Calculated properties

DFT-r2SCAN predicts that diamond(110) covered by Nb3Rh has an interface energy of 3.58 J m-2.
r2SCAN+rVV10 gives Pnma Ni2Si(100) on I41/a SrZnF4(112) (remark: this method failed a lab check: work of separation) an ideal work of separation (W_sep) of 1.10 J m-2.
r2SCAN+rVV10 predicts that CuZn(110) on CuAlO2(01−12) (delafossite structure) (remark: this method failed its lab check) has a separation work of 0.97 J m-2, a Wad (capped at 2γ_metal) of 0.97 J m-2 and an equilibrium wetting angle θeq of 113 degrees.
DFT-r2SCAN predicts that La4Mn3AlSi4B12 in C222 has a largest local moment of 3.49 μ_B, a μ0M of 0.00 T, an abs((N_↑ − N_↓)/(N_↑ + N_↓)) at EF of 0.00 % and a min(E_non-FM) − EFM of -92 meV per magnetic atom.
DFT-r2SCAN gives ScSn in Cmcm an average volume per atom of 23.7 Å³ per atom.
DFT-r2SCAN predicts that In3Se2 in R-3m has a lowest principal value of ρe-ph at 300 K from r2SCAN with any correction for spin-orbit interaction of 41.48 μΩ-cm.
HSE06 + SOC gives AgBiOS in P4/nmm a Seebeck coefficient Sa of the undoped material at 600 K of -268 uV/K, a Seebeck coefficient Sa of the undoped material at 900 K of -214 uV/K, a Sc (undoped, 600 K) of -480 uV/K and a Sc (undoped, 900 K) of -348 uV/K.
r2SCAN with HSE06 band edges gives the point defect Si_Ga in OsGa3 in P42/mnm (8j position, fractional coordinates 0.35, 0.35, 0.27, at the defect's most favourable allowed chemical potentials) a defect formation energy ΔHD,q (q = +1, EF = EV) of -0.29 eV and a defect formation energy ΔHD,q (q = 0, EF = EV) of 0.84 eV.